orthorhombic SiSe2, Se-site F / HSE06 hybrid DFT / E(+1/0) - E_VBM 1.29 eV / E_CBM - E(+1/0) 1.41 eV / E(0/-1) - E_VBM 1.88 eV / E_CBM - E(0/-1) 0.82 eV
La2Cu2O2TeS (P4mm), N on S's site / DD-RSH-CAM (remark: further charges may be stable) / E(0/-1) - E_VBM 0.65 eV / E_CBM - E(0/-1) 1.94 eV
SrZn2Sb2 (P-3m1, no. 164), Sr-site Ho / HSE06 hybrid DFT (remark: 4f levels left out) / E(+1/0) - E_VBM 0.38 eV / E_CBM - E(+1/0) 0.00 eV
ordered Hf0.5Zr0.5O2 (P-1, no. 2), Zr-site Al / DD-RSH-CAM / E(+1/-1) - E_VBM 2.03 eV / E_CBM - E(+1/-1) 4.48 eV
C6H5K2NaO7 (P-1, no. 2), O-site Cl, site multiplicity 2, Wyckoff letter i, coordinates 0.41, 0.09, 0.2 / r²SCAN+rVV10 with HSE06 band edges / E(+1/0) - E_VBM 2.98 eV / E_CBM - E(+1/0) 3.26 eV / E(0/-1) - E_VBM 4.11 eV / E_CBM - E(0/-1) 2.13 eV
Mg2V2O7 (P-1, no. 2), Mg interstitial / HSE06 hybrid DFT / E(+2/+1) - E_VBM 2.36 eV / E_CBM - E(+2/+1) 2.11 eV
Hf3GeO8 (I-42m, no. 121), Ge-site Sb / r²SCAN with HSE06 band edges / E(+1/-1) - E_VBM 4.02 eV / E_CBM - E(+1/-1) 2.37 eV
Na2BeB2O5 (C2/c, no. 15), B-site Si / r²SCAN with HSE06 band edges / E(+1/-1) - E_VBM 4.67 eV / E_CBM - E(+1/-1) 2.09 eV
CuInTe2 (I-42d, no. 122), In-site Mg / HSE06 hybrid DFT / E(0/-1) - E_VBM 0.04 eV / E_CBM - E(0/-1) 0.98 eV
t-ZrO2, Zr-site Co / r²SCAN with HSE06 band edges (remark: further charges may be stable) / E(+3/0) - E_VBM 1.42 eV / E_CBM - E(+3/0) 4.28 eV / E(0/-1) - E_VBM 1.59 eV / E_CBM - E(0/-1) 4.11 eV / E(-1/-2) - E_VBM 2.50 eV / E_CBM - E(-1/-2) 3.21 eV
scheelite-type HfGeO4, Ge interstitial / DD-RSH-CAM / E(0/-1) - E_VBM 5.18 eV / E_CBM - E(0/-1) 2.45 eV / E(-1/-2) - E_VBM 5.35 eV / E_CBM - E(-1/-2) 2.28 eV
2H-WS2, H at an interstitial site / HSE06 hybrid DFT / E(+1/0) - E_VBM 1.08 eV / E_CBM - E(+1/0) 0.50 eV / E(0/-1) - E_VBM 1.27 eV / E_CBM - E(0/-1) 0.32 eV